First-principles data

Cu2B2Se3S [C2, monoclinic] | derived from DFT (r2SCAN) | r2SCAN mean-field band gap underlying one-shot GW 1.65 eV